{"formula": "Ge2Se5", "sg": "C2", "xc": "r2SCAN+rVV10", "cell volume [Å³]": 375.9, "number of formula units Z": 2, "volume per atom [Å³]": 26.85}
{"formula": "ScAl2CON", "sg": "R-3m", "xc": "r2SCAN", "conventional cell volume (hexagonal axes, 36 atoms) [Å³]": 400.3, "volume per atom [Å³]": 11.12}
{"formula": "PbSi5C3Ge3", "sg": "P3m1", "xc": "MACE-MPA-0 (machine-learned potential)", "volume of the conventional unit cell (12 atoms) [Å³]": 205.0}
{"formula": "rock-salt RbF", "sg": "Fm-3m", "xc": "AM05", "cell volume [Å³]": 184.2, "number of formula units Z": 4, "volume per atom [Å³]": 23.03}
{"formula": "Ag5Al4", "sg": "P63/mcm", "xc": "PET-MAD-S 1.6 (machine-learned potential)", "unit cell volume [Å³]": 299.8, "number of atoms in the cell": 18}
{"formula": "Ti3S", "sg": "R-3c", "xc": "r2SCAN", "unit cell volume (hexagonal axes) [Å³]": 408.9, "number of formula units Z": 6}
{"formula": "Ni4TiGeO8", "sg": "F-43m", "xc": "PBEsol", "remark": "not the ground state", "volume of the conventional unit cell [Å³]": 558.0, "number of formula units Z": 4}
{"formula": "MgSiAsP", "sg": "I212121", "xc": "PBEsol", "unit cell volume [Å³]": 351.1, "number of formula units Z": 4}
{"formula": "TiV2Te3", "sg": "P6322", "xc": "r2SCAN+D4", "unit-cell volume [Å³]": 277.0, "number of formula units Z": 2}
{"formula": "Ag2AlTlS4", "sg": "I-4", "xc": "r2SCAN", "conventional cell volume (16 atoms) [Å³]": 373.5, "volume per atom [Å³]": 23.34}
{"formula": "Pb2ZrSnO6", "sg": "Amm2", "xc": "PET-OMAD-S (machine-learned potential)", "cell volume (20 atoms) [Å³]": 280.8}
{"formula": "Chevrel-phase YbMo6S8", "xc": "r2SCAN", "cell volume V (hexagonal axes, Z = 3) [Å³]": 825.8}
{"formula": "Ir2CrGa", "sg": "I4/mmm", "xc": "r2SCAN", "volume of the unit cell (8 atoms) [Å³]": 109.8}
{"formula": "γ-NaV2O5", "xc": "r2SCAN", "conventional cell volume [Å³]": 417.9, "number of atoms in the cell": 32}
{"formula": "NiPtRu6", "sg": "P4/nmm", "xc": "r2SCAN", "cell volume V [Å³]": 215.3, "number of formula units Z": 2}
{"formula": "SrPbW2O8", "sg": "I-4", "xc": "HSE06", "unit cell volume [Å³]": 362.3, "number of formula units Z": 2}